Simulation summary

Compound & Space group & Case & Theory & Remark & Defect formation energy E^f for a mid-gap Fermi level [eV] \\
\hline
ceria (CeO$_{2}$) & - & F substituting for O ($\mathrm{F_{O}}$), growth conditions giving the lowest defect formation energy & r²SCAN with HSE06 band edges & further charges may be stable & -1.19 \\
AlZnON & Pmc2$_{1}$, No. 26 & Mg substituting for Al ($\mathrm{Mg_{Al}}$), in equilibrium with the competing phases the host would decompose into & r²SCAN with HSE06 band edges & further charges may be stable & 1.82 \\
C$_{20}$H$_{14}$N$_{2}$O$_{2}$ & P-1, No. 2 & F substituting for O ($\mathrm{F_{O}}$), 2i site at (0.41, 0.47, 0.73), in equilibrium with the host's decomposition products & r²SCAN+rVV10 with HSE06 band edges & further charges may be stable & 1.65 \\
chalcopyrite CdSiAs$_{2}$ & I-42d, No. 122 & In substituting for Cd ($\mathrm{In_{Cd}}$), growth conditions giving the lowest defect formation energy & r²SCAN with HSE06 band edges & further charges may be stable & 0.34 \\
BiGeTe3 & P-31m & N on Te's site, in the growth that favours it most & r²SCAN+rVV10 with HSE06 band edges & - & 2.70 \\
CuCaP & P6$_{3}$/mmc, No. 194 & C substituting for P ($\mathrm{C_{P}}$), growth conditions giving the lowest defect formation energy & r²SCAN with HSE06 band edges & further charges may be stable & 1.65 \\
Ruddlesden–Popper TiNdNaO$_{4}$ & P4/nmm, No. 129 & Na on the Nd site ($\mathrm{Na_{Nd}}$), growth conditions giving the lowest defect formation energy & r²SCAN with HSE06 band edges & The perfect crystal gains by a distortion that a defect or a carrier set off in another calculation, so it is probably unstable at 0 K, and these numbers are for the undistorted form & 1.07 \\
MgS & R3m, No. 160 & Mg self-interstitial ($\mathrm{Mg_{i}}$), growth conditions giving the lowest defect formation energy & r²SCAN with HSE06 band edges & further charges may be stable & 0.32 \\
GaZn$_{2}$O$_{2}$N & Cmc2$_{1}$, No. 36 & Mg substituting for Ga ($\mathrm{Mg_{Ga}}$), in equilibrium with the competing phases the host would decompose into & r²SCAN with HSE06 band edges & - & 2.84 \\
CuInGeSe4 & I-4 & Se vacancy, in the growth that favours it most & r²SCAN+rVV10 with HSE06 band edges & - & 1.66 \\
SnTe$_{3}$O$_{8}$ & Ia-3, No. 206 & O self-interstitial ($\mathrm{O_{i}}$), growth conditions giving the lowest defect formation energy & r²SCAN with HSE06 band edges & - & 2.14 \\
hexagonal Ga$_{2}$S$_{3}$ & - & F substituting for S ($\mathrm{F_{S}}$), under growth conditions most conducive to the defect, on the 6a site at (0.01, 0.67, 0.71) & r²SCAN with HSE06 band edges & - & 0.83 \\
YBO$_{2}$Se & Cmc2$_{1}$, No. 36 & F substituting for Se ($\mathrm{F_{Se}}$), growth conditions giving the lowest defect formation energy & r²SCAN with HSE06 band edges & further charges may be stable & 1.67 \\
Ti$_{3}$CaSr$_{2}$O$_{9}$ & Pm, No. 6 & Ti vacancy ($\mathrm{V_{Ti}}$), growth environment most conducive to this defect, lattice site 2c (0.5, 0.25, 0.01) & r²SCAN with HSE06 band edges & further charges may be stable & 3.42 \\
3R-InCuO$_{2}$ & - & In on the Cu site ($\mathrm{In_{Cu}}$), growth conditions giving the lowest defect formation energy & r²SCAN with HSE06 band edges & further charges may be stable & 2.16 \\
Ga$_{2}$ZnGeN$_{4}$ & I-42m, No. 121 & Ga on the Zn site ($\mathrm{Ga_{Zn}}$), in equilibrium with the competing phases the host would decompose into & r²SCAN with HSE06 band edges & - & -0.26 \\